Simulation summary

compound, symmetry, theory, states at the Fermi level [per eV per atom]
orthorhombic Al2Sc, #65, r2SCAN, 0.46